formula, space group, functional, result
Co2Tb5C6, "R-3m, #166", DFT-PBE, volume of the unit cell (hexagonal axes) 626.3 Å³; number of atoms in the cell 39
wurtzite CdSe, P63mc, Stillinger-Weber (force field), volume of the unit cell 110.7 Å³; number of formula units Z 2
K2UO4, I4/mmm, DFT-PBEsol, volume of the unit cell 245.6 Å³; number of atoms in the cell 14
Ga3PAs2, "Imm2, #44", PET-OMat-S (machine-learned potential), volume of the unit cell 273.4 Å³; number of formula units Z 2
ordered CaTe0.5Se0.5, "Fd-3m, #227", r2SCAN+rVV10, volume of the unit cell (64 atoms) 1841 Å³; volume per atom 28.76 Å³
TiPtMo, "Cmmm, #65", DFT-PBEsol, volume of the unit cell (12 atoms) 182.4 Å³
InCdSbS, "R3m, #160", AM05, volume of the unit cell (hexagonal axes) 365.5 Å³; number of atoms in the cell 12
PtSrBaI, "P21/m, #11", DFT-PBEsol, volume of the unit cell 268.6 Å³; number of formula units Z 2
Ta7Cu3O19, "P63/m, #176", DFT-PBEsol, volume of the unit cell (58 atoms) 675.1 Å³
Li24Zr6O29, "Cm, #8", r2SCAN+rVV10, volume of the unit cell (Z = 2) 1109 Å³; volume per atom 9.400 Å³
CuC2N3, "Cmcm, #63", r2SCAN+rVV10, volume of the unit cell (24 atoms) 304.6 Å³
ordered CdTe0.5Se0.5, "P3m1, #156", DFT-PBEsol, volume of the unit cell (4 atoms) 124.7 Å³
AlMn3Hf2, "P63/mmc, #194", DFT-r2SCAN, volume of the unit cell (12 atoms) 195.0 Å³
La3BBi, "Pm-3m, #221", DFT-r2SCAN, volume of the unit cell 152.3 Å³; number of atoms in the cell 5; volume per atom 30.47 Å³
LaFeNi2, R-3m, DFT-r2SCAN, volume of the unit cell (hexagonal axes) 214.1 Å³; number of atoms in the cell 12
Mg2HgSn2S5, I4/mmm, SevenNet-0 (machine-learned potential), volume of the unit cell (20 atoms) 435.6 Å³; volume per atom 21.78 Å³
AlSc6N7, "Immm, #71", DFT-HSE06, volume of the unit cell 305.3 Å³; number of formula units Z 2; volume per atom 10.90 Å³
Al2CaP2, "P63/mmc, #194", r2SCAN+rVV10, volume of the unit cell (10 atoms) 211.4 Å³
RhNb, "P4/mmm, #123", r2SCAN+D3(BJ), volume of the unit cell 30.81 Å³; number of atoms in the cell 2
LaRhSi3, I4mm, PET-OMat-S (machine-learned potential), volume of the unit cell (Z = 2) 181.5 Å³
MgCa2H6, "I4/mmm, #139", DFT-r2SCAN, volume of the unit cell 197.3 Å³; number of atoms in the cell 18
Mo5Ge3, P63/mcm, PET-OMat-S (machine-learned potential), volume of the unit cell 247.1 Å³; number of atoms in the cell 16
AlRbO2, "Fd-3m, #227", DFT-PBE, volume of the unit cell 537.4 Å³; number of atoms in the cell 32
ZrAl2PbO6, "R32, #155", MACE-MPA-0 (machine-learned potential), "volume of the unit cell (hexagonal axes, 30 atoms) 326.3 Å³; volume per atom 10.88 Å³"